Computed values

HSE06+BSE predicts that w-BN (uniaxial strain ε = +2.4% along [11-20]) has a binding energy of the lowest direct exciton of 0.475 eV and a refractive index at 589 nm with excitons of 2.208. Experiment gives unstrained BN (cubic, F-43m) a refractive index of 2.12. Experiment gives unstrained BN (hexagonal, P63/mmc) an exciton binding energy of 150 meV (approximate).
HSE06+BSE gives trigonal B7AlN8 (space group P3m1) a binding energy of the lowest direct exciton of 0.943 eV, an energy of the lowest bright exciton of 5.024 eV and a refractive index at 589 nm with excitons of 2.111.
HSE06+BSE predicts that KLiCrO4 (space group I-4) has a binding energy of the lowest direct exciton of 3.643 eV and an energy of the lowest bright exciton of 1.466 eV.
G0W0+BSE gives orthorhombic SbN2F5 (space group Immm) a binding energy of the lowest direct exciton of 3.953 eV, an energy of the lowest bright exciton of 6.850 eV and a refractive index at 589 nm with excitons of 1.349.
G0W0+BSE predicts that tetragonal TlCaCsF4 (space group I4mm) has a binding energy of the lowest direct exciton of 1.123 eV, an energy of the lowest bright exciton of 5.748 eV and a refractive index at 589 nm with excitons of 1.705.
HSE06+BSE predicts that trigonal S (space group P3221) (sheared by +3.6% between the [1-100] and [11-20] axes) has a binding energy of the lowest direct exciton of 0.765 eV, an energy of the lowest bright exciton of 2.930 eV and a refractive index at 589 nm with excitons of 2.615. In the lab, unstrained S (Fddd) shows a refractive index of 2.038 (native sulphur).
G0W0+BSE predicts that tetragonal SNF (space group P-421c) (at 2 gigapascals) has a binding energy of the lowest direct exciton of 1.355 eV, an energy of the lowest bright exciton of 4.673 eV, a reflectance at 589 nm of 9.695 % and a refractive index at 589 nm of 1.904.
HSE06+BSE predicts that triclinic C6H8O4 (space group P1) has a binding energy of the lowest direct exciton of 2.330 eV and an energy of the lowest bright exciton of 3.372 eV.
HSE06+BSE predicts that wolframite-type TaGaO4 (-2% isotropic strain within the (010) plane) has a binding energy of the lowest direct exciton of 0.495 eV and a refractive index at 589 nm with excitons of 2.252.
HSE06+BSE predicts that BrF5 (space group Cmc21) has a binding energy of the lowest direct exciton of 3.389 eV and an energy of the lowest bright exciton of 2.366 eV.
HSE06+BSE gives α-quartz SiO2 (space group P3221) (uniaxial strain ε = +1% along [0001]) a binding energy of the lowest direct exciton of 1.156 eV and a refractive index at 589 nm with excitons of 1.599. In experiments on unstrained SiO2 (quartz, P3121), the refractive index is 1.54 (rounded). In experiments on unstrained SiO2 (α-quartz, P3121), the exciton binding energy is 0.6 eV (single crystal, approximate, absorption edge minus first exciton peak).
HSE06+BSE gives hexagonal SrRbCO3F (space group P-6m2) (+2% isotropic strain within the (10-10) plane) a binding energy of the lowest direct exciton of 1.956 eV and a refractive index at 589 nm with excitons of 1.606.
G0W0+BSE gives rhombohedral RbCl3 (space group R-3m) a binding energy of the lowest direct exciton of 3.738 eV and an energy of the lowest bright exciton of 4.964 eV.
HSE06+BSE predicts that CS2 (space group P42/mnm) (at 1 GPa) has a binding energy of the lowest direct exciton of 2.012 eV and an energy of the lowest bright exciton of 1.877 eV.
HSE06+BSE predicts that hexagonal LaCO3F (space group P-62m) (sheared by +1.2% between the [0001] and [11-20] axes) (remark: doubtful) has a binding energy of the lowest direct exciton of 1.602 eV, an energy of the lowest bright exciton of 5.548 eV and a refractive index at 589 nm with excitons of 1.783.
HSE06+BSE gives rhombohedral TlInF6 (space group R-3) a binding energy of the lowest direct exciton of 1.086 eV, an energy of the lowest bright exciton of 3.740 eV and a refractive index at 589 nm with excitons of 1.637.